{"formula": "Sc3Ru4Sb", "sg": "R-3m", "xc": "SevenNet-0 (machine-learned potential)", "conventional cell volume (hexagonal axes, 24 atoms) [Å³]": 393.8}